First-principles data

## SrAl2Si2O8 [C2/c], holes
HSE06 + SOC results
remark: The holes are so heavy that they may hop rather than move in bands, which the calculation assumes
maximum power factor per unit relaxation time (PF/τ) at 300 K: 4.5 ×10¹⁰ W/(m K² s)
maximum power factor per unit relaxation time (PF/τ) at 600 K: 4.2 ×10¹⁰ W/(m K² s)
maximum power factor per unit relaxation time (PF/τ) at 900 K: 5.4 ×10¹⁰ W/(m K² s)

## Pu2LiKO4 [#63]
HSE results
computed direct gap Eg^dir: 2.27 eV